First-principles data

Compound & Symmetry & Method & Remark & Result \\
\hline
Ag2BiScS4 & P2/m & DFT (r2SCAN) & - & stiffness coefficient c11 75.2 GPa; stiffness coefficient c12 52.1 GPa; stiffness coefficient c13 58.6 GPa; stiffness coefficient c22 130 GPa; stiffness coefficient c23 57.4 GPa; stiffness coefficient c33 118 GPa \\
hexagonal Fe2P & - & DFT (r2SCAN) & - & stiffness coefficient c11 386 GPa; stiffness coefficient c12 157 GPa; stiffness coefficient c13 153 GPa; stiffness coefficient c33 342 GPa; stiffness coefficient c44 128 GPa \\
Cu6OF11 & #1 & DFT (r2SCAN) & - & stiffness coefficient c24 -1.8 GPa; stiffness coefficient c25 -8.0 GPa; stiffness coefficient c26 -8.8 GPa; stiffness coefficient c34 -0.5 GPa; stiffness coefficient c35 -18.5 GPa; stiffness coefficient c36 3.1 GPa \\
Y2RhGeSi & C2/m & DFT (r2SCAN) & - & stiffness coefficient c11 180 GPa; stiffness coefficient c12 76.2 GPa; stiffness coefficient c13 51.3 GPa; stiffness coefficient c22 200 GPa; stiffness coefficient c23 61.7 GPa; stiffness coefficient c33 188 GPa \\
LaY3As4 & #65 & r²SCAN+rVV10 & - & stiffness coefficient c44 40.6 GPa; stiffness coefficient c55 80.6 GPa; stiffness coefficient c66 41.0 GPa \\
La5As4Te & #12 & r²SCAN+rVV10 & - & stiffness coefficient c11 111 GPa; stiffness coefficient c12 57.1 GPa; stiffness coefficient c13 41.4 GPa; stiffness coefficient c22 122 GPa; stiffness coefficient c23 29.9 GPa; stiffness coefficient c33 138 GPa \\
Al10Si2O19 & #6 & DFT (r2SCAN) & - & stiffness coefficient c44 84.5 GPa; stiffness coefficient c55 68.5 GPa; stiffness coefficient c66 58.9 GPa; stiffness coefficient c15 9.4 GPa; stiffness coefficient c25 12.4 GPa; stiffness coefficient c35 23.8 GPa \\
monoclinic Gd2MoO6 & - & DFT (r2SCAN) & - & stiffness coefficient c46 8.8 GPa \\
ReTe2 & #2 & r²SCAN+rVV10 & - & stiffness coefficient c11 177 GPa; stiffness coefficient c12 36.2 GPa; stiffness coefficient c13 12.6 GPa; stiffness coefficient c22 182 GPa; stiffness coefficient c23 12.6 GPa; stiffness coefficient c33 35.6 GPa \\
Na2Cu(SO4)2·2H2O & #14 & DFT (r2SCAN) & - & stiffness coefficient c46 2.2 GPa \\
Y3Cu4Zn2 & #38 & DFT (r2SCAN) & - & stiffness coefficient c11 114 GPa; stiffness coefficient c12 74.4 GPa; stiffness coefficient c13 74.7 GPa; stiffness coefficient c22 119 GPa; stiffness coefficient c23 60.8 GPa; stiffness coefficient c33 119 GPa \\
La2MnFeO6 & C2/m & r²SCAN+U & - & stiffness coefficient c11 273 GPa; stiffness coefficient c12 105 GPa; stiffness coefficient c13 123 GPa; stiffness coefficient c22 295 GPa; stiffness coefficient c23 106 GPa; stiffness coefficient c33 266 GPa \\
CH2ClHgN5 & P21/c & r²SCAN+rVV10 & - & stiffness coefficient c44 7.7 GPa; stiffness coefficient c55 45.9 GPa; stiffness coefficient c66 9.7 GPa; stiffness coefficient c15 32.2 GPa; stiffness coefficient c25 5.2 GPa; stiffness coefficient c35 28.7 GPa \\
BaSi7P10 & #1 & DFT (r2SCAN) & - & stiffness coefficient c11 140 GPa; stiffness coefficient c12 30.7 GPa; stiffness coefficient c13 20.7 GPa; stiffness coefficient c22 116 GPa; stiffness coefficient c23 31.2 GPa; stiffness coefficient c33 117 GPa \\
NiV2Se4 & C2/m & DFT (r2SCAN) & - & stiffness coefficient c46 3.2 GPa \\
Ca2YCu & #99 & DFT (r2SCAN) & - & stiffness coefficient c11 69.8 GPa; stiffness coefficient c12 9.0 GPa; stiffness coefficient c13 17.8 GPa; stiffness coefficient c33 54.3 GPa; stiffness coefficient c44 16.7 GPa; stiffness coefficient c66 14.4 GPa \\
TaNbO5 & #9 & DFT (r2SCAN) & - & stiffness coefficient c46 11.9 GPa \\
Sr2Zn3As2O2 & #139 & DFT (r2SCAN) & - & stiffness coefficient c11 169 GPa; stiffness coefficient c12 64.9 GPa; stiffness coefficient c13 36.8 GPa; stiffness coefficient c33 95.9 GPa; stiffness coefficient c44 40.8 GPa; stiffness coefficient c66 57.6 GPa \\
double perovskite La2MgIrO6 & - & DFT (r2SCAN) & - & stiffness coefficient c44 60.6 GPa; stiffness coefficient c55 55.5 GPa; stiffness coefficient c66 94.9 GPa; stiffness coefficient c15 16.5 GPa; stiffness coefficient c25 5.3 GPa; stiffness coefficient c35 -7.9 GPa \\
Pd2HfSb & P63/mmc & DFT (r2SCAN) & - & stiffness coefficient c11 224 GPa; stiffness coefficient c12 164 GPa; stiffness coefficient c13 110 GPa; stiffness coefficient c33 184 GPa; stiffness coefficient c44 42.2 GPa \\
Bi3Te2S2 & C2/m & r²SCAN+rVV10 & - & stiffness coefficient c11 61.9 GPa; stiffness coefficient c12 26.3 GPa; stiffness coefficient c13 18.4 GPa; stiffness coefficient c22 31.3 GPa; stiffness coefficient c23 34.1 GPa; stiffness coefficient c33 51.4 GPa \\
TiW3N4 & #221 & DFT (r2SCAN) & elastically unstable & stiffness coefficient c11 662 GPa; stiffness coefficient c12 212 GPa; stiffness coefficient c44 -6.0 GPa \\
Sc5S2 & #15 & DFT (r2SCAN) & - & stiffness coefficient c46 -11.1 GPa \\
Cs2CoF6 & #225 & r²SCAN+U & - & stiffness coefficient c11 28.1 GPa; stiffness coefficient c12 14.9 GPa; stiffness coefficient c44 7.7 GPa \\